formula & symmetry & system & functional & remark & result & lab value \\
\hline
1T-TiTe$_2$ & P$\bar{3}$m1 & - & r2SCAN+rVV10 & - & barrier height for layer gliding 3.48 meV Å⁻²; energy barrier for interlayer sliding at the more resistant gap if two exist 3.48 meV Å⁻² & - \\
cubic CuLiS & F$\bar{4}$3m & - & r2SCAN & - & formation energy per atom -0.84 eV atom⁻¹ & - \\
monoclinic BiAgCl$_4$ & C2/c & - & r2SCAN+rVV10 & - & electron DOS effective mass 3.3 m_e; 300 K effective density of conduction-band states N$_C$ 1.5e+20 cm^-3; ΔE to next CB 0.00 eV; hole effective mass m$_h$* 10 m_e; hole density-of-states effective mass 13 m_e; 300 K effective density of valence-band states N$_V$ 1.2e+21 cm^-3 & - \\
triclinic IrP$_3$O$_9$ & P$\bar{1}$ & - & r2SCAN & - & square root of the per-axis mean-square displacement (MSD) of Ir at 0 K 0.028 angstrom; square root of the per-axis mean-square displacement (MSD) of P at 0 K 0.040 angstrom; square root of the per-axis mean-square displacement (MSD) of O at 0 K 0.058 angstrom & - \\
zinc-blende GaAs & F$\bar{4}$3m & As$_\text{Ga}$–In$_\text{Ga}$ complex & HSE06 & shallow levels aren't counted & maximum stable defect charge q 2 e; minimum stable defect charge q 0 e & - \\
monoclinic SnMnAc$_2$O$_6$ & C2/m & - & r2SCAN+U & - & shortest Sn–O bond length 2.06 angstrom; shortest Mn–O bond length 2.15 angstrom; shortest Ac–O bond length 2.48 angstrom & - \\
tetragonal PdIrRh$_4$ & P4/mmm & - & r2SCAN & - & minimum Rh–Rh interatomic distance 2.68 angstrom; shortest Rh–Ir bond length 2.69 angstrom; minimum Pd–Pd interatomic distance 2.70 angstrom & - \\
monoclinic IrMnO$_6$ & C2 & 193Ir nuclear gamma resonance (NGR) spectrum & r2SCAN+rVV10 & - & δ(Ir) relative to metallic Ir 1.88 mm/s & - \\
TaPd5 & Cmmm & - & r2SCAN & - & mean Bader atomic volume of tantalum 12.6 Å^3; mean Bader atomic volume of palladium 15.7 Å^3 & - \\
amorphous As18Ge15Se67 & - & - & r2SCAN+rVV10 & a learned potential made the glass; its conductivities tend to be high & glass-limit thermal conductivity at 300 K from Cahill's formula 0.25 W m⁻¹ K⁻¹; high-temperature amorphous limit of thermal conductivity (Cahill–Pohl) 0.25 W m⁻¹ K⁻¹; P-wave velocity V$_P$ 2.12 km s⁻¹; shear-wave velocity V$_S$ 1.13 km s⁻¹ & - \\
α-GaAsO$_4$ & - & - & r2SCAN & - & combined compliance S11 + S12 (0 K) 15.4 1/TPa; S$_{13}$ at 0 K -3.75 1/TPa; S$_{33}$ at 0 K 12.2 1/TPa & - \\
orthorhombic Zn$_4$Ca$_3$Si$_4$ & Immm & - & r2SCAN & - & intensity reflection coefficient at 450 nm 50 %; intensity reflection coefficient at 550 nm 44 %; intensity reflection coefficient at 633 nm 42 %; intensity reflection coefficient at 650 nm 41 % & - \\
hexagonal Nb$_4$SmS$_8$ & P6$_3$/mmc & - & r2SCAN & - & D$_{calc}$ 4.69 g cm⁻³; decomposition energy ΔE$_d$ (compound minus competing phases) -16 meV atom⁻¹; DOS at E$_F$ 0.29 per eV per atom & - \\
monoclinic Al$_2$Ag$_2$SeS$_3$ & C2 & - & HSEsol & - & computed min. direct gap 2.852 eV & - \\
monoclinic Ga$_4$CaO$_7$ & C2/c & - & r2SCAN & without LO-TO splitting & highest phonon wavenumber at q = 0 (without LO–TO splitting) 805 cm-1 & - \\
tetragonal Ni$_2$B & I4/mcm & - & PET-MAD-S 1.6 (machine-learned potential) & - & lowest optical phonon frequency at Γ (imaginary shown as negative) 127.2 cm-1 & - \\
tetragonal InAu$_4$Y & P4/mmm & - & r2SCAN & - & spectral width of the hyperbolic regime 0.00 eV; average interband ε₂ between 800 and 2500 nm 46 & - \\
Ca2Ni2GeSi & P4mm & - & r2SCAN & - & unsigned quadrupole coupling constant (QCC) of Ge 7.62 MHz; position of the highest-frequency peak in the germanium NQR spectrum 1.27 MHz; principal component of the electric field gradient at the silicon site 1.12 ×10²¹ V/m²; EFG asymmetry (Si) 0.00 & - \\
hexagonal AlZrCu$_2$ & P6$_3$/mmc & - & r2SCAN & - & second-order elastic constant C$_{11}$ 245 GPa; second-order elastic constant C$_{12}$ 91.1 GPa; second-order elastic constant C$_{13}$ 84.8 GPa; second-order elastic constant C$_{33}$ 241 GPa; second-order elastic constant C$_{44}$ 73.8 GPa & - \\
trigonal PuAl$_2$Sr$_3$O$_9$ & P$\bar{3}$m1 & - & HSE06 & - & computed direct gap E$_g$^dir 2.18 eV & - \\
cubic InSb(110) grown on tetragonal CdZnTe$_2$(112) [zincblende (110)], lattice match 2 & - & - & r2SCAN+rVV10 & not checked against measurements & valence band offset ΔE$_v$ (positive if lower in CdZnTe$_2$) 0.58 eV; conduction band offset ΔE$_c$ (positive if lower in CdZnTe$_2$) -0.65 eV & - \\
orthorhombic InZnLa$_2$ & Pmm2 & - & r2SCAN & - & unit-cell parameter a 3.922 angstrom; unit cell dimension b 5.180 angstrom; c-axis length 5.538 angstrom; D$_{calc}$ 6.760 g cm⁻³; mean NN distance 3.270 angstrom & - \\
orthorhombic CuGdKO$_3$ & Immm & - & r2SCAN+U & - & total magnetic moment per atom 0.00 μB/atom & - \\
triclinic FeTeCl$_7$ & P1 & - & r2SCAN+U+rVV10 & - & Fe 3d electron count per atom (filled states) 5.8; occupied Fe 3d band centre relative to the VBM -5.22 eV; Te 5s electron count per atom (filled states) 1.9; occupied Te 5s band centre relative to the VBM -10.73 eV; Te 5p electron count per atom (filled states) 2.6; Cl 3p electron count per atom (filled states) 5.4 & - \\
trigonal GaBaGeH & P3m1 & evaluated at temperature T = 300 K & r2SCAN & - & wavenumber below which modes carry 50% of the heat in a polycrystal with 100 nm grains 69 cm-1; wavenumber below which modes carry 90% of the heat in a polycrystal with 100 nm grains 129 cm-1 & - \\
SrPtCuSb2 & P4/nmm & - & r2SCAN & - & CIE L* 64; CIELAB a* 7; CIELAB b* -10; CIELAB chroma C* 12 & - \\
orthorhombic TaLiO$_3$(010) surface & Pnma & - & r2SCAN & - & E$_{surf}$ 0.70 J/m2 & - \\
tetragonal Ca$_8$As$_5$Br & I$\bar{4}$ & - & r2SCAN+rVV10 & - & principal component of the electric field gradient at the bromine site 0.32 ×10²¹ V/m²; EFG asymmetry (Br) 0.00; unsigned quadrupole coupling constant (QCC) of Br 2.37 MHz; position of the highest-frequency peak in the bromine NQR spectrum 1.18 MHz & - \\
monoclinic ZnMgS$_2$ & Cm & - & r2SCAN & - & bandgap pressure coefficient α$_P$ 68.2 meV/GPa; computed volumetric deformation potential of the energy gap -4.66 eV; computed volume deformation potential of the minimum direct band gap -4.66 eV; B 68.3 GPa & - \\
tetragonal Pt$_9$Ti$_2$Sb & P4/mmm & - & r2SCAN & - & imaginary part of the interband dielectric function at 0.5 eV 40; imaginary part of the interband dielectric function at 0.75 eV 39; imaginary part of the interband dielectric function at 1 eV 48; imaginary part of the interband dielectric function at 1.25 eV 36; imaginary part of the interband dielectric function at 1.5 eV 27; imaginary part of the interband dielectric function at 2 eV 34 & - \\
vacancy-ordered double perovskite Cs$_2$TeBr$_6$ & Fm$\bar{3}$m & - & revPBE & - & unit-cell parameter a 11.877 angstrom & a = 10.919 Å (cubic) \\
trigonal TePI & P3m1 & keeping the TeAsI lattice & LDA (VWN) & - & computed E$_{gap}$ 0.70 eV & - \\